First-principles data

C8H9IO2 (Cmc21) by r²SCAN+rVV10 => mean Bader charge (C) 0.20 e, mean Bader charge (H) 0.06 e, mean Bader charge (O) -1.17 e, mean Bader charge (I) 0.17 e
GaRu2Sc (Fm-3m) by r2SCAN => mean Bader charge (Sc) 1.49 e, mean Bader charge (Ru) -0.88 e, mean Bader charge (Ga) 0.27 e
TiIn2O5 (Pnma) by r2SCAN => mean Bader charge (In) 1.97 e, mean Bader charge (Ti) 2.34 e, mean Bader charge (O) -1.26 e
CuTmEuS3 (Cmcm) by r2SCAN => mean Bader charge (Eu) 1.52 e, mean Bader charge (Tm) 1.94 e, mean Bader charge (Cu) 0.39 e, mean Bader charge (S) -1.28 e
PuTh2Cs3Se6 (C2/m) by r²SCAN+rVV10 => mean Bader charge (Cs) 0.74 e, mean Bader charge (Th) 2.12 e, mean Bader charge (Pu) 1.50 e, mean Bader charge (Se) -1.32 e
C6H5AsN2S2 (P-1) by r²SCAN+rVV10 => mean Bader charge (C) -0.10 e, mean Bader charge (H) 0.07 e, mean Bader charge (As) 1.07 e, mean Bader charge (N) -1.45 e, mean Bader charge (S) 1.05 e
FeBiY2O7 (Imma) by r²SCAN+U => mean Bader charge (Y) 2.28 e, mean Bader charge (Bi) 2.60 e, mean Bader charge (Fe) 1.95 e, mean Bader charge (O) -1.30 e
GaAuMg2La (I4mm) by r2SCAN => mean Bader charge (La) 1.51 e, mean Bader charge (Mg) 1.44 e, mean Bader charge (Au) -2.43 e, mean Bader charge (Ga) -1.96 e
Fe4Mn9O24 (Cm) by r²SCAN+U => mean Bader charge (Mn) 1.98 e, mean Bader charge (Fe) 1.89 e, mean Bader charge (O) -1.06 e
BaSiN2 (Pnma) by r2SCAN => mean Bader charge (Ba) 1.41 e, mean Bader charge (Si) 3.19 e, mean Bader charge (N) -2.30 e
Bi2Ag2K3Rb (Pm) by r²SCAN+rVV10 => mean Bader charge (Rb) 0.70 e, mean Bader charge (K) 0.74 e, mean Bader charge (Ag) -0.35 e, mean Bader charge (Bi) -1.11 e
W4YNa5O16 (I41/a) by r2SCAN => mean Bader charge (Na) 0.90 e, mean Bader charge (Y) 2.34 e, mean Bader charge (W) 2.97 e, mean Bader charge (O) -1.17 e
TaY4N5 (I4) by r2SCAN => mean Bader charge (Y) 1.84 e, mean Bader charge (Ta) 2.27 e, mean Bader charge (N) -1.93 e
V4GeC2 (Cmcm) by r2SCAN => mean Bader charge (V) 1.19 e, mean Bader charge (Ge) -1.20 e, mean Bader charge (C) -1.79 e
ilmenite-type VMnO3 (P-1) by r²SCAN+U => mean Bader charge (Mn) 1.58 e, mean Bader charge (V) 2.17 e, mean Bader charge (O) -1.25 e
AgCu8Sc3 (P3m1) by r2SCAN => mean Bader charge (Sc) 1.55 e, mean Bader charge (Cu) -0.52 e, mean Bader charge (Ag) -0.45 e
Al4Pt2LaSi (P4/nmm) by r2SCAN => mean Bader charge (La) 1.58 e, mean Bader charge (Pt) -3.64 e, mean Bader charge (Al) 1.84 e, mean Bader charge (Si) -1.66 e
RbMn(CO3)2 (P-1) by r²SCAN+U => mean Bader charge (Rb) 0.90 e, mean Bader charge (Mn) 1.93 e, mean Bader charge (C) 2.37 e, mean Bader charge (O) -1.26 e
CaPd5As2 (Immm) by r2SCAN => mean Bader charge (Ca) 1.47 e, mean Bader charge (Pd) -0.24 e, mean Bader charge (As) -0.14 e
Ru3NiSc4 (P4/mmm) by r2SCAN => mean Bader charge (Sc) 1.48 e, mean Bader charge (Ni) -1.14 e, mean Bader charge (Ru) -1.59 e
ZnSr2Ge2Si (P63/mmc) by r2SCAN => mean Bader charge (Sr) 1.37 e, mean Bader charge (Zn) -0.22 e, mean Bader charge (Ge) -0.67 e, mean Bader charge (Si) -1.18 e
NiCo2Fe (Cmme) by r2SCAN => mean Bader charge (Fe) 0.35 e, mean Bader charge (Co) -0.04 e, mean Bader charge (Ni) -0.27 e
Au2MnMgO6 (C2/c) by r²SCAN+U => mean Bader charge (Mg) 1.76 e, mean Bader charge (Mn) 1.96 e, mean Bader charge (Au) 1.22 e, mean Bader charge (O) -1.03 e
Y5PS4 (I4/m) by r2SCAN => mean Bader charge (Y) 1.76 e, mean Bader charge (P) -2.12 e, mean Bader charge (S) -1.67 e